Simulation summary

- Bi2Sn2Te5(0001) surface (space group P-3m1, No. 164): HSE06, as a correction to r²SCAN+rVV10 HSE06 E_vac − E_VBM at the most stable surface 4.61 eV, surface HSE06 electron affinity 4.13 eV